Computed values

formula & symmetry & case & method & remark & result & expt. \\
\hline
Li3ReH8 & Cm & - & r2SCAN shifted to the HSE06 gap & - & refractive index at 589 nm in a direction 17° from the a axis 1.93; principal refractive index at 589 nm (axis inclined 21° to c) 1.96; n (E ∥ b, λ = 589 nm) 1.97 & - \\
Ti3RhN & Pm-3m & - & r²SCAN & - & imaginary part of the dielectric constant due to interband transitions at 0.5 eV 40; imaginary part of the dielectric constant due to interband transitions at 0.75 eV 31; imaginary part of the dielectric constant due to interband transitions at 1 eV 23; imaginary part of the dielectric constant due to interband transitions at 1.25 eV 22; imaginary part of the dielectric constant due to interband transitions at 1.5 eV 20; imaginary part of the dielectric constant due to interband transitions at 2 eV 23 & - \\
GdFeO3-type YVO3 & - & start: r²SCAN & spin-polarised G₀W₀@r2SCAN (with PBEsol+U's spin-orbit coupling added) & - & CBM exchange splitting Δ_ex (G₀W₀/r²SCAN + SOC) 0.83 eV; E(lowest empty d) − E_CBM (G₀W₀/r²SCAN + SOC) 0.00 eV & - \\
Mn6Ge2N & P-4m2 & - & r²SCAN & - & nearest-neighbour Mn–N distance 1.98 Å; nearest-neighbour Mn–Ge distance 2.65 Å & - \\
NaIn3 & I4/mmm & - & GGA-PBEsol & - & calculated E_g 0.0 eV & - \\
C30H18N6 & P-1 & - & r2SCAN+rVV10 & - & average atomic basin volume of carbon from Bader analysis 9.9 Å3; average atomic basin volume of hydrogen from Bader analysis 6.2 Å3; average atomic basin volume of nitrogen from Bader analysis 19.9 Å3 & - \\
Ti6CP2 & C2/m & - & r²SCAN & - & EFG tensor eigenvalue V_zz for C -0.49 ×10²¹ V/m²; EFG asymmetry (C) 0.04; EFG tensor eigenvalue V_zz for P 1.93 ×10²¹ V/m²; EFG asymmetry (P) 0.50 & - \\
HfNbAsP & P-6m2 & - & HSE & - & calculated E_g 0.0 eV & - \\
α-quartz-type BAsO4 (10-10) surface & - & O termination above a half-occupied layer of O, B (out of BAs), As (out of BAs), a half-occupied layer of O, O and O & r²SCAN & - & out-of-plane displacement of outer oxygen atoms (positive away from the slab centre) 0.38 Å & - \\
MoNi3As3 & P6_3mc & - & r2SCAN+rVV10 & - & magnetization M 0.0 μB/atom & - \\
Ni4SiB & P-6 & - & r²SCAN & - & B_0 235 GPa & - \\
V6O7F5 & P1 & - & r2SCAN+U shifted to the HSE06 gap & - & calculated offset of the absorption onset above the band gap 0.13 eV; energy at which direct absorption first reaches 10 per micrometre 1.81 eV; α_dir(589 nm) 23 per μm; photovoltaic efficiency limit of a 0.5 μm film from direct optical transitions 26.3 % & - \\
Ba7Sr5W4N16 & P2_1 & - & r²SCAN & - & average volume per atom 20 Å^3/atom & - \\
Sb4BO6(BO3) & P2_1 & - & HSEsol & without LO-TO splitting & top zone-centre optical mode 1443 cm⁻¹ & - \\
Li6CdTl5 & Immm & - & r²SCAN & - & DOS(E_F) 0.31 per eV per atom & - \\
Cr6AlGe & Pm-3 & - & r²SCAN & - & imaginary part of the dielectric constant due to interband transitions at 3 eV 23; imaginary part of the dielectric constant due to interband transitions at 5 eV 10 & - \\
V4FeGe3 & I4/mcm & - & r²SCAN & - & number of electrons in occupied 4p states per Ge atom 3.2; centre of gravity of the occupied Ge 4p states with respect to the Fermi energy -3.87 eV & - \\
Ba3CaSn2 & Ibam & - & r²SCAN & - & 1D u_rms(Ba) at 298 K 0.150 Å; 1D u_rms(Ca) at 298 K 0.125 Å; 1D u_rms(Sn) at 298 K 0.129 Å & - \\
BaRu2Ga3 & Cmcm & - & r²SCAN & - & nearest-neighbour Ru–Ga distance 2.51 Å; nearest-neighbour Ba–Ga distance 3.24 Å & - \\
FeCoGe4 & Cmmm & - & r²SCAN & - & magnetisation μ_0M 0.12 T; spin polarization at the Fermi level 98 % & - \\
Ba5Ag6 & Cmmm & - & r²SCAN & - & shear elastic modulus 12 GPa; Young modulus 30 GPa & - \\
NiO & Fm-3m & - & PBEsol+U & - & ω_LO,max 569 cm⁻¹ & zone-centre LO phonon 580 cm⁻¹ \\
KSbO3/BiAlO3 on LSAT(001) & - & - & a dielectric-dependent hybrid with spin–orbit coupling & - & barrier height for holes going from KSbO3 to BiAlO3 -1.046 eV; calculated E_g(KSbO3) 1.999 eV; calculated E_g(BiAlO3) 2.878 eV & - \\
zircon-type HfSiO4 & - & F–P complex (F_O–P_Si) & HSE & shallow levels aren't counted & highest stable charge state q_max 2 e & - \\